Bi4Se3Te3 in C2 | DFT (PBEsol) | cell volume V: 613.1 Å³ | number of formula units Z: 2
3R-calcium disilicide in R-3m | PET-OMat-S (machine-learned potential) | cell volume V (hexagonal axes): 203.8 Å³ | number of formula units Z: 3 | volume per atom: 22.64 Å³